DFT results

Calculations on amorphous Mo$_{0.65}$Ni$_{0.35}$ with r²SCAN (remark: a learned potential made the glass) yield a vibrational entropy at 300 K of 3.88 k_B per atom and a zero-point energy of 32.7 meV/atom.
With r²SCAN, we obtain for amorphous Co$_{0.81}$Hf$_{0.1}$Ta$_{0.09}$ (remark: a learned potential made the glass; some cells are partly ordered) a vibrational entropy at 300 K of 3.85 k_B per atom and a zero-point energy of 33.5 meV/atom.
With r2SCAN+rVV10, we obtain for amorphous Hf$_{0.76}$Al$_{0.16}$Ti$_{0.08}$O$_{x}$ (remark: a learned potential made the glass) a vibrational entropy at 300 K of 2.30 k_B per atom and a zero-point energy of 71.3 meV/atom.
Calculations on amorphous Ti$_{0.75}$La$_{0.25}$O$_{1.88}$ with r2SCAN+rVV10 (remark: a learned potential made the glass) yield a vibrational entropy at 300 K of 2.30 k_B per atom and a zero-point energy of 70.0 meV/atom.
Calculations on amorphous Ni$_{0.51}$Ta$_{0.24}$Zr$_{0.14}$P$_{0.11}$ with r²SCAN (remark: a learned potential made the glass) yield a vibrational entropy at 300 K of 3.94 k_B per atom and a zero-point energy of 33.4 meV/atom.
With r2SCAN+rVV10, we obtain for amorphous Sn51Ga27Si12Zn10 oxide (remark: a learned potential made the glass) a vibrational entropy at 300 K of 2.27 k_B per atom and a zero-point energy of 73.3 meV/atom.
Calculations on amorphous Si$_{0.69}$Mg$_{0.31}$O$_{1.69}$ with r2SCAN+rVV10 (remark: a learned potential made the glass) yield a vibrational entropy at 300 K of 1.77 k_B per atom and a zero-point energy of 96.9 meV/atom.
With r2SCAN+rVV10, we obtain for amorphous TaNbO$_{x}$ (Ta:Nb = 86:14) (remark: a learned potential made the glass) a vibrational entropy at 300 K of 2.44 k_B per atom and a zero-point energy of 71.5 meV/atom.
Calculations on Si13C65H22 glass (at.%, 2.106 g/cc) with r2SCAN+rVV10 (remark: a learned potential made the glass) yield a vibrational entropy at 300 K of 0.878 k_B per atom and a zero-point energy of 177 meV/atom.
Calculations on amorphous aluminum boron oxynitride (Al$_{0.72}$B$_{0.28}$O$_{0.814}$N$_{0.458}$) with r2SCAN+rVV10 (remark: a learned potential made the glass) yield a vibrational entropy at 300 K of 1.42 k_B per atom and a zero-point energy of 104 meV/atom.
Calculations on amorphous Sb33Ge27Te40 with r2SCAN+rVV10 (remark: a learned potential made the glass) yield a vibrational entropy at 300 K of 5.60 k_B per atom and a zero-point energy of 20.1 meV/atom.
Calculations on amorphous C61H39 at 1.629 g/cm³ with r2SCAN+rVV10 (remark: a learned potential made the glass) yield a vibrational entropy at 300 K of 0.743 k_B per atom and a zero-point energy of 220 meV/atom.